1. B2 CoFe (space group Pm-3m): WC+SOC magnetic moment 4.50 μB/formula unit
2. 1T-Se$_{2}$Zr (space group P-3m1): optB86b-vdW magnetic moment 0.00 μB/formula unit